Compound  Symmetry  Method  Result
trigonal Ba₃Fe₂PdO₉  P-3m1, #164  r²SCAN+U  mean Bader effective charge QB of Ba 1.59 e; mean Bader effective charge QB of Fe 1.92 e; mean Bader effective charge QB of Pd 1.50 e; mean Bader effective charge QB of O -1.12 e
trigonal magnesia  P3m1, #156  DFT-r2SCAN  mean Bader effective charge QB of Mg 1.73 e; mean Bader effective charge QB of O -1.73 e